First-principles data

DFT-r2SCAN predicts that Ru$_2$Ge [Fm-3m, no. 225] has a softest optical mode frequency at q = 0 (negative if unstable) of 159.6 cm⁻¹.

DFT-HSE06 predicts that V$_2$Ta Laves phase [Fd-3m, no. 227] (ε_[110] = -1%, uniaxial) has a softest optical mode frequency at q = 0 (negative if unstable) of 60.40 cm⁻¹.

DFT-PBEsol predicts that tetragonal MgAg2SiTe4 [I-4] has a softest optical mode frequency at q = 0 (negative if unstable) of 26.31 cm⁻¹.

PET-OMAD-S (machine-learned potential) gives SnSi4Ge2C [Pm] a softest optical mode frequency at q = 0 (negative if unstable) of 66.02 cm⁻¹.

HSE06+D3 predicts that GaS [R-3m, no. 166] (applied [11-20]–[0001] shear of +0.75%) has a softest optical mode frequency at q = 0 (negative if unstable) of 74.62 cm⁻¹.

DFT-r2SCAN gives AlRuTa [Imma, no. 74] a softest optical mode frequency at q = 0 (negative if unstable) of -88.17 cm⁻¹.

DFT-HSE06 predicts that NbV$_4$C$_4$ [I4/m, no. 87] has a softest optical mode frequency at q = 0 (negative if unstable) of 145.6 cm⁻¹.

DFT-PBEsol predicts that LaKCs$_2$Cl$_6$ [Fm-3m, no. 225] has a softest optical mode frequency at q = 0 (negative if unstable) of -52.50 cm⁻¹, an average high-frequency dielectric constant of 2.603, a polarization-averaged long-wavelength refractive index of 1.613 and a n$_e$ − n$_o$ of 0.000.